Calculated properties

When Al2Ag2TeSe3 (No. 5) is calculated with r²SCAN + SOC, the valence spin splitting is 33 meV, the valence spin splitting coefficient α is 0.39 eV Å, the conduction spin splitting is 0.00 meV and the conduction spin splitting coefficient α is 0.08 eV Å.